Simulation summary

According to r2SCAN+rVV10, Sn2AsTe [#164] (remark: metallic, and in good metals electrons carry most of the heat) has a Pugh ratio (K/G) of 3.22, a longitudinal wave speed cL of 3.44 km/s, a shear-wave speed cs of 1.61 km/s, a vm of 1.81 km/s, a Debye temperature (ΘD) of 179 K and a minimal lattice thermal conductivity (k_min) of 0.41 W/mK.